First-principles data

C6H4CdN6O8Pb2 (No. 15)
functional: r²SCAN+rVV10
m*_DOS (electrons): 4.9 m_e
conduction band effective density of states N_c at 300 K: 2.7e+20 per cm³
energy separation between the two lowest conduction bands: 0.04 eV
hole mass: 2.4 m_e
effective hole mass for density of states calculations: 3.3 m_e
effective density of states in the valence band at 300 K: 1.5e+20 per cm³

ordered Mg0.875Cd0.125O (No. 166), temperature: 300
functional: Boltzmann equation in r²SCAN
Tr(κ_L)/3 at 300 K from DFT (r2SCAN) and the Boltzmann transport equation: 15.91 W m-1 K-1
κ_lat along the lowest-conductivity axis (T = 300 K, r²SCAN): 8.59 W m-1 K-1
κ_L,max/κ_L,min (r2SCAN, 300 K): 2.3
r2SCAN average phonon linewidth-to-frequency ratio at 300 K: 1.1 %
fractional contribution of intermode tunnelling to κ_ph at T = 300 K from the phonon Boltzmann equation in r2SCAN: 5.73 %

MgNb4VO12 (No. 1)
functional: r²SCAN+U
formation energy: -2.91 eV/atom

NiF3 (R-3), (11-20) surface, 4.8 Å film
functional: MS0
remark: doubtful: it includes the strain energy of another functional's geometry
E_surf: 0.67 J m-2

m-HfO2, Sr at the Hf position
functional: r²SCAN with HSE06 band edges
remark: further charges may be stable
(-/2-) double acceptor level above the valence band: 1.39 eV
(-/2-) double acceptor level below the conduction band: 4.29 eV

Mo3Cr5 (No. 123)
functional: DFT-r2SCAN
min. optical phonon freq. at Γ (imag. as negative): 86.14 1/cm

C20H44Li2N4 (P-1), H vacancy, site 2i at 0.46 0.12 0.08, in equilibrium with the phases into which the crystal would decompose
functional: r²SCAN+rVV10 with HSE06 band edges
remark: further charges may be stable
ΔE_f(q = 0) with the Fermi energy at the VBM: 1.54 eV
ΔE_f(q = -1) with the Fermi energy at the VBM: 4.06 eV

Zr9TiIn2 (P4/mmm)
functional: DFT-r2SCAN
interband imaginary permittivity ε″ at 0.5 eV: 89
interband imaginary permittivity ε″ at 0.75 eV: 72
interband imaginary permittivity ε″ at 1 eV: 52
interband imaginary permittivity ε″ at 1.25 eV: 44
interband imaginary permittivity ε″ at 1.5 eV: 31
interband imaginary permittivity ε″ at 2 eV: 22

AcCo2Al9 (P6/mmm)
functional: DFT-r2SCAN
bulk modulus B_0: 99 GPa

LaNiAgSi2 (No. 129)
functional: DFT-r2SCAN
interband imaginary permittivity ε″ at 3 eV: 11
interband imaginary permittivity ε″ at 5 eV: 9.1

La3BiS2 (No. 164)
functional: r²SCAN+rVV10
elastic constant C11: 122 GPa
elastic constant C12: 40.5 GPa
elastic constant C13: 56.7 GPa
elastic constant C33: 104 GPa
elastic constant C44: 59.8 GPa
elastic constant C14: 24.7 GPa

YBiV2O8 (No. 119), (100) surface plane, 3.6 Å slab
functional: DFT-r2SCAN
E_vac − E_VBM: 7.29 eV